Simulation summary

trigonal Pd7Ag2 (#162), (10-10) face, film 8.3 angstroms in thickness / GGA-PBEsol / work function: 4.8 eV
cubic Na14LiBa14N6 (#225), (111) face, outermost layer 2 Na (out of 3 Na), subsurface 3 Na and Ba / r²SCAN / work function: 2.5 eV
hexagonal TaNiGa (#189), (10-10) face, film 10.9 angstroms in thickness / r²SCAN / work function: 4.3 eV
cubic CaCu4In (#216), (111) face, outermost layer Ca, subsurface Cu / r²SCAN / work function: 2.8 eV
Pm3Nb2N6 (I4/mmm), (103) surface / r²SCAN / work function: 3.2 eV
ζ-Fe2N-type W2C, (101) face / GGA-PBEsol / work function: 4.5 eV [experiment: W2C (phase not stated): work function 4.58 eV (Richardson constant 190 A/cm2K2)]
orthorhombic TaMo3 (#71), (114) face / r²SCAN / work function: 4.2 eV
FeCoSi (Pnma), (012) surface / r²SCAN / work function: 4.8 eV